First-principles data

Compound & Space group & Functional & Energy relative to competing phases [meV atom⁻¹] \\
\hline
monoclinic CrTi2O6 & C2/m, no. 12 & r2SCAN+U & 45 \\